{"compound": "Ni11P5", "space_group": "P1", "method": "PET-OMAD, quasi-harmonic to first order, at constant pressure (on a structure that the potential relaxed and DFT didn't)", "heat capacity at constant pressure at 300 K by a learned potential [J/(mol K)]": 360}
{"compound": "Li3Be4Si4", "space_group": "I4/mmm", "system": "element: Li", "method": "PBEsol, harmonic, at constant volume", "harmonic heat capacity at 298 K by PBEsol [J/(mol K)]": 221}
{"compound": "NaPbBi2", "space_group": "P4/mmm", "method": "PBEsol, quasi-harmonic to first order, at constant pressure", "heat capacity at constant pressure at 300 K by PBEsol [J/(mol K)]": 106.0}
{"compound": "Cd2SeTe", "space_group": "R3m", "method": "PET-OMAD-S (machine-learned potential)", "lowest optical phonon at the zone centre (negative if imaginary) [cm⁻¹]": 28.15, "mean linear thermal expansion coefficient at 300 K [10⁻⁶/K]": 5.465, "mean Grüneisen parameter at 300 K": 0.566, "heat capacity at constant pressure at 300 K [J/(mol K)]": 97.20, "entropy at 298.15 K [J/(mol K)]": 181.40}
{"compound": "matlockite-type BaFCl", "method": "PET-OMAD-S (machine-learned potential)", "lowest optical phonon at the zone centre (negative if imaginary) [cm⁻¹]": 77.36, "mean linear thermal expansion coefficient at 300 K [10⁻⁶/K]": 23.08, "thermal expansion coefficient across the c axis at 300 K [10⁻⁶/K]": 25.32, "thermal expansion coefficient along the c axis at 300 K [10⁻⁶/K]": 18.59, "mean Grüneisen parameter at 300 K": 1.783, "heat capacity at constant pressure at 300 K [J/(mol K)]": 73.77}
{"compound": "Al2BP3", "space_group": "P3m1", "method": "PBEsol", "entropy at 298.15 K [J/(mol K)]": 112.80}
{"compound": "LaFe2P4", "space_group": "I4/mmm", "method": "PBEsol, harmonic", "ratio of the lowest phonon gap's upper edge to its lower (1 if there is no gap) by PBEsol": 1.03, "zero-point energy by PBEsol [meV per atom]": 50.6, "vibrational entropy at 298 K by PBEsol [J/(mol K)]": 172.2, "harmonic heat capacity at 298 K by PBEsol [J/(mol K)]": 147.7}
{"compound": "InAl3Sb4", "space_group": "R3m", "method": "PET-OMAD-S (machine-learned potential)", "lowest optical phonon at the zone centre (negative if imaginary) [cm⁻¹]": 32.09, "mean linear thermal expansion coefficient at 300 K [10⁻⁶/K]": 3.351, "mean Grüneisen parameter at 300 K": 0.385, "heat capacity at constant pressure at 300 K [J/(mol K)]": 185.60, "entropy at 298.15 K [J/(mol K)]": 284.64}